At the HSE level, La4NiPt5Mn2Si8 (Fmm2, #42) shows a unit-cell volume of 1444 Å³, a number of formula units Z of 4 and a volume per atom of 18.05 Å³.